First-principles data

MgVBr6 (space group #148) was studied in PBEsol+DMFT, where its largest paramagnetic-state d-shell local moment at long times equals 1.194 Bohr magnetons, its largest instantaneous d-electron local moment equals 1.880 Bohr magnetons and its quasiparticle mass enhancement equals 2.324.

LiY3Tl4 (space group #166) was studied in r²SCAN, where its mean Li Bader volume equals 4.3 Å^3, its mean Y Bader volume equals 18.1 Å^3 and its mean Tl Bader volume equals 37.0 Å^3.

C3H4FeO5 (space group #7) was studied in r2SCAN+U+rVV10, where its distance to the convex hull equals 160 meV/atom and its calculated density equals 2.27 g cm⁻³.

Within r²SCAN, Pd13Ga2 (space group #2) is found to have an enthalpy of formation of -0.3 eV per atom.

cesium hexafluoroiridate(IV) (space group #164) was studied in HSE, where its theoretical lowest direct bandgap equals 2.23 eV.

A two-dimensional (2D) nanosheet of Ca2In2S5 (space group #164) (2 monolayers) was studied in HSE06+D3, where its cleavage energy Ecl equals 0.2 J/m2.

N on O's site in Rb2Na3ReO6 (space group C2/m) (site 8j at 0.22 0.37 0.7) was studied in r2SCAN with HSE06 band edges, where its luminescence band width at 300 K for capture of a hole by the defect with charge -1 equals 0.59 eV.

A N dopant on a Sb site (N_Sb) in half-Heusler ZrRhSb (at the allowed chemical potentials that minimize its formation energy) was studied in r2SCAN with HSE06 band edges, where its formation energy at the VBM for charge state -4 equals 9.76 eV.

RhGaAl4 (space group #141) was studied in r²SCAN, where its imaginary part of the interband dielectric function at 3 eV equals 19 and its imaginary part of the interband dielectric function at 5 eV equals 7.7.

Ta5Cr4Rh (space group #123) was studied in r²SCAN, where its mean atomic volume equals 15 Å3/atom.

NbNi3 (space group #194) was studied in OFR2, where its mean density of states in a window of roughly ±0.2 eV centred on EF equals 0.562 states/eV per atom.

CoRu3B6 (space group #156) (spin-orbit: if heavy) was studied in r2SCAN with the coupling to phonons, where its linear specific heat coefficient γel (r2SCAN, incl. any SOC correction) equals 3.79 mJ/(mol K²).